Calculated properties

| compound | symmetry | case | functional | four-phonon contribution to the total scattering rate of heat-carrying phonons at 300 K (BTE, r2SCAN+U) [%] | MFP above which phonons contribute half of κL at 300 K from the Boltzmann transport equation with r²SCAN+U [nm] |
|---|---|---|---|---|---|
| NbCo₂Ac₃O₉ | P2₁/c | temperature: 300 | r2SCAN+U | 7.6 | 45.3 |
| MnCoNiAg₃O₆ | C2 | temperature: 300 | r2SCAN+U | 15.7 | 58.8 |